Compound & Symmetry & Method & Remark & Result \\
\hline
monoclinic TlBaAsP6 & P2_1/m & HSE06 & - & calculated direct gap Eg^dir 2.00 eV \\
MnPd2F6 & R3 & HSE06 & - & calculated direct gap Eg^dir 3.24 eV; density ρ 4.67 g/cm^3 \\
orthorhombic KCsP3 & Fmmm & HSEsol & - & calculated direct gap Eg^dir 1.43 eV; density ρ 2.88 g/cm^3; energy above the lowest-energy combination of other phases 1 meV per atom \\
monoclinic Cd2LaNaO4 & C2/c & HSE06 & - & calculated direct gap Eg^dir 3.16 eV \\
monoclinic K2Cl2O6 & P2_1/m & HSE06 & - & calculated direct gap Eg^dir 5.04 eV \\
monoclinic PdAg2I6 & C2/m & HSE06 & - & calculated direct gap Eg^dir 1.40 eV \\
orthorhombic Au3Cs3As2 & Cmcm & HSE06 & - & calculated direct gap Eg^dir 1.80 eV \\
Ca3Al2Te2O12 & P1 & HSE06 & - & calculated direct gap Eg^dir 4.21 eV \\
trigonal BiRbF6 & P312 & HSE06 & - & calculated direct gap Eg^dir 5.90 eV; density ρ 3.58 g/cm^3; energy above the lowest-energy combination of other phases 7 meV per atom \\
monoclinic CoCuLi2O4 & P2/m & r²SCAN+U & - & calculated direct gap Eg^dir 1.08 eV \\
orthorhombic AgLuSe2 & P2_12_12_1 & r2SCAN & - & calculated direct gap Eg^dir 1.61 eV \\
LiTbS2 & R-3m & HSE06 & 4f levels left out & calculated direct gap Eg^dir 3.80 eV \\